According to r²SCAN+SOC, holes in AlRh₅Mg₂B₂ (space group P4/mbm, no. 127) (remark: The undoped crystal's own electrons and holes change the coefficient by 10 μV/K or more up to 10²¹ per cm³ at 300 K, up to 10²¹ at 600 K and up to 10²¹ at 900 K, and the second set's often at heavier doping and lower temperature too. Those values hang on the overlap, and on giving electrons and holes the same relaxation time. r2SCAN can close a real gap) has a maximum power factor per unit relaxation time (PF/τ) at 300 K of 2.7 ×10¹⁰ W/(m K² s), a maximum power factor per unit relaxation time (PF/τ) at 600 K of 9.0 ×10¹⁰ W/(m K² s) and a maximum power factor per unit relaxation time (PF/τ) at 900 K of 18 ×10¹⁰ W/(m K² s).
According to HSE06+SOC, electrons in Ga₂Cu₂Se₃S (space group C2, no. 5) has a maximum power factor per unit relaxation time (PF/τ) at 300 K of 1.4 ×10¹⁰ W/(m K² s), a maximum power factor per unit relaxation time (PF/τ) at 600 K of 3.9 ×10¹⁰ W/(m K² s) and a maximum power factor per unit relaxation time (PF/τ) at 900 K of 7.0 ×10¹⁰ W/(m K² s).
According to r²SCAN+SOC, electrons in SrLi₂SiO₄ (space group P3₁21, no. 152) has a maximum power factor per unit relaxation time (PF/τ) at 300 K of 3.4 ×10¹⁰ W/(m K² s), a maximum power factor per unit relaxation time (PF/τ) at 600 K of 9.4 ×10¹⁰ W/(m K² s) and a maximum power factor per unit relaxation time (PF/τ) at 900 K of 16 ×10¹⁰ W/(m K² s).
According to r²SCAN+SOC, holes in ordered ZnTe₀.₂₅Se₀.₇₅ (space group P4̄3m, no. 215) has a maximum power factor per unit relaxation time (PF/τ) at 300 K of 6.3 ×10¹⁰ W/(m K² s), a maximum power factor per unit relaxation time (PF/τ) at 600 K of 21 ×10¹⁰ W/(m K² s) and a maximum power factor per unit relaxation time (PF/τ) at 900 K of 44 ×10¹⁰ W/(m K² s).
According to r²SCAN+SOC, holes in K2ZnF4 (space group I4/mmm) has a maximum power factor per unit relaxation time (PF/τ) at 300 K of 8.3 ×10¹⁰ W/(m K² s), a maximum power factor per unit relaxation time (PF/τ) at 600 K of 25 ×10¹⁰ W/(m K² s) and a maximum power factor per unit relaxation time (PF/τ) at 900 K of 44 ×10¹⁰ W/(m K² s).
According to r²SCAN+SOC, holes in α-KHF2 (space group I4/mcm) (remark: The holes are so heavy that they may hop rather than move in bands, which the calculation assumes) has a maximum power factor per unit relaxation time (PF/τ) at 300 K of 25 ×10¹⁰ W/(m K² s), a maximum power factor per unit relaxation time (PF/τ) at 600 K of 30 ×10¹⁰ W/(m K² s) and a maximum power factor per unit relaxation time (PF/τ) at 900 K of 26 ×10¹⁰ W/(m K² s).
At the HSE06+SOC level, electrons in P₄ON₆ (space group Pnnm, no. 58) shows a maximum power factor per unit relaxation time (PF/τ) at 300 K of 13 ×10¹⁰ W/(m K² s), a maximum power factor per unit relaxation time (PF/τ) at 600 K of 31 ×10¹⁰ W/(m K² s) and a maximum power factor per unit relaxation time (PF/τ) at 900 K of 51 ×10¹⁰ W/(m K² s).
According to r²SCAN+SOC, holes in SnGaSbO₆ (space group P3̄1c, no. 163) (remark: The holes are so heavy that they may hop rather than move in bands, which the calculation assumes) has a maximum power factor per unit relaxation time (PF/τ) at 600 K of 45 ×10¹⁰ W/(m K² s) and a maximum power factor per unit relaxation time (PF/τ) at 900 K of 47 ×10¹⁰ W/(m K² s).
According to r²SCAN+SOC, electrons in SiOF₂ (space group Pnna, no. 52) has a maximum power factor per unit relaxation time (PF/τ) at 300 K of 3.2 ×10¹⁰ W/(m K² s), a maximum power factor per unit relaxation time (PF/τ) at 600 K of 9.8 ×10¹⁰ W/(m K² s) and a maximum power factor per unit relaxation time (PF/τ) at 900 K of 17 ×10¹⁰ W/(m K² s).
According to HSE06+SOC, electrons in SrGeF6 (space group R-3) has a maximum power factor per unit relaxation time (PF/τ) at 300 K of 3.2 ×10¹⁰ W/(m K² s), a maximum power factor per unit relaxation time (PF/τ) at 600 K of 9.0 ×10¹⁰ W/(m K² s) and a maximum power factor per unit relaxation time (PF/τ) at 900 K of 16 ×10¹⁰ W/(m K² s).
According to r²SCAN+SOC, holes in CaRhIn4 (space group Pmma) (remark: The undoped crystal's own electrons and holes change the coefficient by 10 μV/K or more up to 10²¹ per cm³ at 300 K, up to 10²¹ at 600 K and up to 10²¹ at 900 K, and the second set's often at heavier doping and lower temperature too. Those values, of which some even have their sign reversed, hang on the overlap, and on giving electrons and holes the same relaxation time. HSE06 gives these bands no gap) has a maximum power factor per unit relaxation time (PF/τ) at 300 K of 0.0029 ×10¹⁰ W/(m K² s), a maximum power factor per unit relaxation time (PF/τ) at 600 K of 0.048 ×10¹⁰ W/(m K² s) and a maximum power factor per unit relaxation time (PF/τ) at 900 K of 0.17 ×10¹⁰ W/(m K² s).
At the r²SCAN+SOC level, holes in SnGa₄Sb₂Te (space group I4̄2m, no. 121) (remark: The undoped crystal's own electrons and holes change the coefficient by 10 μV/K or more up to 10¹⁸ per cm³ at 600 K and up to 10¹⁹ at 900 K, and the second set's often at heavier doping and lower temperature too. Those values, of which some even have their sign reversed, hang on the gap, and on giving electrons and holes the same relaxation time. r2SCAN usually makes a gap too narrow. HSE06 gives these bands a gap of 0.63 eV) shows a largest ratio of power factor to scattering time at 300 K with a thermopower of at least 100 μV/K in magnitude of 4.3 ×10¹⁰ W/(m K² s), a largest ratio of power factor to scattering time at 600 K with a thermopower of at least 100 μV/K in magnitude of 15 ×10¹⁰ W/(m K² s) and a largest ratio of power factor to scattering time at 900 K with a thermopower of at least 100 μV/K in magnitude of 36 ×10¹⁰ W/(m K² s).
According to r²SCAN+SOC, holes in Suzuki-type Li6MgBr8 (space group Fm-3m) has a maximum power factor per unit relaxation time (PF/τ) at 300 K of 14 ×10¹⁰ W/(m K² s), a maximum power factor per unit relaxation time (PF/τ) at 600 K of 29 ×10¹⁰ W/(m K² s) and a maximum power factor per unit relaxation time (PF/τ) at 900 K of 40 ×10¹⁰ W/(m K² s).
According to r²SCAN+SOC, electrons in RhSbS (space group P2₁3, no. 198) (remark: The undoped crystal's own electrons and holes change the coefficient by 10 μV/K or more up to 10¹⁹ per cm³ at 900 K, and the second set's often at heavier doping and lower temperature too. Those values hang on the gap, and on giving electrons and holes the same relaxation time. r2SCAN usually makes a gap too narrow. HSE06 gives these bands a gap of 1.43 eV) has a maximum power factor per unit relaxation time (PF/τ) at 300 K of 23 ×10¹⁰ W/(m K² s), a maximum power factor per unit relaxation time (PF/τ) at 600 K of 59 ×10¹⁰ W/(m K² s) and a maximum power factor per unit relaxation time (PF/τ) at 900 K of 82 ×10¹⁰ W/(m K² s).
According to HSE06+SOC, electrons in HgNa₂O₂ (space group I4/mmm, no. 139) has a maximum power factor per unit relaxation time (PF/τ) at 300 K of 21 ×10¹⁰ W/(m K² s), a maximum power factor per unit relaxation time (PF/τ) at 600 K of 40 ×10¹⁰ W/(m K² s) and a maximum power factor per unit relaxation time (PF/τ) at 900 K of 58 ×10¹⁰ W/(m K² s).
At the r²SCAN+SOC level, electrons in Ag2SiSe3 (space group P21/c) shows a maximum power factor per unit relaxation time (PF/τ) at 300 K of 1.7 ×10¹⁰ W/(m K² s), a maximum power factor per unit relaxation time (PF/τ) at 600 K of 4.6 ×10¹⁰ W/(m K² s) and a maximum power factor per unit relaxation time (PF/τ) at 900 K of 12 ×10¹⁰ W/(m K² s).
According to r²SCAN+SOC, electrons in CeAsO₄F (space group Pnma, no. 62) (remark: The undoped crystal's own electrons and holes change the coefficient by 10 μV/K or more up to 10¹⁸ per cm³ at 900 K, and the second set's often at heavier doping and lower temperature too. Those values hang on the gap, and on giving electrons and holes the same relaxation time. r2SCAN usually makes a gap too narrow; The electrons are so heavy that they may hop rather than move in bands, which the calculation assumes) has a maximum power factor per unit relaxation time (PF/τ) at 300 K of 1.3 ×10¹⁰ W/(m K² s), a maximum power factor per unit relaxation time (PF/τ) at 600 K of 1.4 ×10¹⁰ W/(m K² s) and a maximum power factor per unit relaxation time (PF/τ) at 900 K of 1.3 ×10¹⁰ W/(m K² s).
According to HSE06+SOC, holes in ZnCu₂SiTeS₃ (space group Cm, no. 8) has a maximum power factor per unit relaxation time (PF/τ) at 300 K of 20 ×10¹⁰ W/(m K² s), a maximum power factor per unit relaxation time (PF/τ) at 600 K of 39 ×10¹⁰ W/(m K² s) and a maximum power factor per unit relaxation time (PF/τ) at 900 K of 53 ×10¹⁰ W/(m K² s).
According to HSE06+SOC, holes in AlGaAg₂O₄ (space group I4̄, no. 82) has a maximum power factor per unit relaxation time (PF/τ) at 300 K of 26 ×10¹⁰ W/(m K² s), a maximum power factor per unit relaxation time (PF/τ) at 600 K of 34 ×10¹⁰ W/(m K² s) and a maximum power factor per unit relaxation time (PF/τ) at 900 K of 33 ×10¹⁰ W/(m K² s).
At the r²SCAN+SOC level, electrons in LaMg2TaN4 (space group Pmn21) shows a maximum power factor per unit relaxation time (PF/τ) at 300 K of 3.2 ×10¹⁰ W/(m K² s), a maximum power factor per unit relaxation time (PF/τ) at 600 K of 8.5 ×10¹⁰ W/(m K² s) and a maximum power factor per unit relaxation time (PF/τ) at 900 K of 17 ×10¹⁰ W/(m K² s).
At the HSE06+SOC level, holes in LuCsS₂ (space group R3̄m, no. 166) shows a maximum power factor per unit relaxation time (PF/τ) at 300 K of 6.8 ×10¹⁰ W/(m K² s), a maximum power factor per unit relaxation time (PF/τ) at 600 K of 22 ×10¹⁰ W/(m K² s) and a maximum power factor per unit relaxation time (PF/τ) at 900 K of 42 ×10¹⁰ W/(m K² s).
According to r²SCAN+SOC, electrons in HgTl₂GeTe₄ (space group I4̄2m, no. 121) (remark: The undoped crystal's own electrons and holes change the coefficient by 10 μV/K or more up to 10¹⁸ per cm³ at 300 K, up to 10¹⁹ at 600 K and up to 10²⁰ at 900 K, and the second set's often at heavier doping and lower temperature too. Those values hang on the gap, and on giving electrons and holes the same relaxation time. r2SCAN usually makes a gap too narrow. HSE06 gives these bands a gap of 0.32 eV) has a maximum power factor per unit relaxation time (PF/τ) at 300 K of 8.6 ×10¹⁰ W/(m K² s), a maximum power factor per unit relaxation time (PF/τ) at 600 K of 25 ×10¹⁰ W/(m K² s) and a maximum power factor per unit relaxation time (PF/τ) at 900 K of 42 ×10¹⁰ W/(m K² s).
According to r²SCAN+SOC, holes in NbBa₂N₃ (space group C2/c, no. 15) has a maximum power factor per unit relaxation time (PF/τ) at 600 K of 12 ×10¹⁰ W/(m K² s).
At the HSE06 level, holes in HoBi2O4Br (space group P4/mmm) shows a maximum power factor per unit relaxation time (PF/τ) at 300 K of 11 ×10¹⁰ W/(m K² s), a maximum power factor per unit relaxation time (PF/τ) at 600 K of 35 ×10¹⁰ W/(m K² s) and a maximum power factor per unit relaxation time (PF/τ) at 900 K of 56 ×10¹⁰ W/(m K² s).
At the HSE06+SOC level, electrons in HgP₂ (space group R3m, no. 160) shows a maximum power factor per unit relaxation time (PF/τ) at 300 K of 28 ×10¹⁰ W/(m K² s), a maximum power factor per unit relaxation time (PF/τ) at 600 K of 78 ×10¹⁰ W/(m K² s) and a maximum power factor per unit relaxation time (PF/τ) at 900 K of 130 ×10¹⁰ W/(m K² s).
At the HSE06+SOC level, holes in cubic ZrSrO₃ (space group Pm3̄m, no. 221) shows a maximum power factor per unit relaxation time (PF/τ) at 300 K of 33 ×10¹⁰ W/(m K² s), a maximum power factor per unit relaxation time (PF/τ) at 600 K of 66 ×10¹⁰ W/(m K² s) and a maximum power factor per unit relaxation time (PF/τ) at 900 K of 92 ×10¹⁰ W/(m K² s).
At the HSE06+SOC level, electrons in Mg₃Rb₄H₁₀ (space group Cmce, no. 64) shows a maximum power factor per unit relaxation time (PF/τ) at 300 K of 11 ×10¹⁰ W/(m K² s), a maximum power factor per unit relaxation time (PF/τ) at 600 K of 28 ×10¹⁰ W/(m K² s) and a maximum power factor per unit relaxation time (PF/τ) at 900 K of 40 ×10¹⁰ W/(m K² s).
According to r²SCAN+SOC, electrons in BaZrO3 (space group R-3c) has a maximum power factor per unit relaxation time (PF/τ) at 300 K of 13 ×10¹⁰ W/(m K² s), a maximum power factor per unit relaxation time (PF/τ) at 600 K of 43 ×10¹⁰ W/(m K² s) and a maximum power factor per unit relaxation time (PF/τ) at 900 K of 81 ×10¹⁰ W/(m K² s).
According to r²SCAN+SOC, holes in ordered ZnSe₀.₇₅S₀.₂₅ (space group P4̄3m, no. 215) has a maximum power factor per unit relaxation time (PF/τ) at 300 K of 8.2 ×10¹⁰ W/(m K² s), a maximum power factor per unit relaxation time (PF/τ) at 600 K of 31 ×10¹⁰ W/(m K² s) and a maximum power factor per unit relaxation time (PF/τ) at 900 K of 62 ×10¹⁰ W/(m K² s).
According to HSE06+SOC, electrons in Zn₂CdTe₃ (space group Cc, no. 9) has a maximum power factor per unit relaxation time (PF/τ) at 300 K of 1.3 ×10¹⁰ W/(m K² s), a maximum power factor per unit relaxation time (PF/τ) at 600 K of 4.1 ×10¹⁰ W/(m K² s) and a maximum power factor per unit relaxation time (PF/τ) at 900 K of 15 ×10¹⁰ W/(m K² s).
According to HSE06+SOC, electrons in Cs₃SiF₇ (space group P4/mbm, no. 127) has a maximum power factor per unit relaxation time (PF/τ) at 300 K of 2.8 ×10¹⁰ W/(m K² s), a maximum power factor per unit relaxation time (PF/τ) at 600 K of 7.6 ×10¹⁰ W/(m K² s) and a maximum power factor per unit relaxation time (PF/τ) at 900 K of 14 ×10¹⁰ W/(m K² s).
At the r²SCAN+SOC level, electrons in SnCaBa₂Se₄ (space group P2/m, no. 10) shows a maximum power factor per unit relaxation time (PF/τ) at 300 K of 11 ×10¹⁰ W/(m K² s), a maximum power factor per unit relaxation time (PF/τ) at 600 K of 33 ×10¹⁰ W/(m K² s) and a maximum power factor per unit relaxation time (PF/τ) at 900 K of 60 ×10¹⁰ W/(m K² s).